Simulation summary

At the r2SCAN+U level, monoclinic cesium trichlorotitanate(III) [C2/m, No. 12] shows a total spin moment of 0.00 μB per formula unit.
According to r²SCAN, orthorhombic Fe4 Ge4 Zr3 [Immm, No. 71] has a total spin moment of 0.00 μB per formula unit.